[DFT (PBEsol)] TaNbMo2C2 [P3m1], Sc substituting for Ta, 1 in 4: substitutional energy = 0.12 eV
[DFT (r2SCAN)] monoclinic Ti6Na2O13 [C2/m], Cd(Na) defect, 1 in 4: substitutional energy = 3.03 eV
[r²SCAN+rVV10] Ge2Sb4SeTe7 [Pm], Br substituting for Te (site 2 of 7), 1 in 14: substitutional energy = -0.12 eV
[SevenNet-l3i5 (machine-learned potential)] cubic InPd3 [Pm-3m], Be(Pd) defect, 1 in 24: substitutional energy = 0.04 eV
[DFT (r2SCAN)] CsAgCdTe2 [I-4m2], Al substituting for Cd, 1 in 5: substitutional energy = 1.19 eV
[hybrid DFT (HSE06)] cubic NiSc2 [Fd-3m], Fe(Ni) defect, 1 in 8 (remark: doubtful: it includes the strain energy of another functional's geometry): substitutional energy = 2.56 eV
[DFT (PBEsol)] hexagonal YSi2 [P6/mmm], Mg(Si) defect, 1 in 16: substitutional energy = 0.30 eV
[N12] chalcopyrite GaCuS2, Sc(Cu) defect, 1 in 10 (remark: doubtful: it includes the strain energy of another functional's geometry): substitutional energy = 0.59 eV